At the hybrid DFT (HSE06) level, tetragonal CuHg<sub>2</sub>AlTe<sub>4</sub> (I-4) (temperature: 300) shows a lattice thermal conductivity along c at 300 K by the Boltzmann equation in HSE06 of 1.63 W/(m K).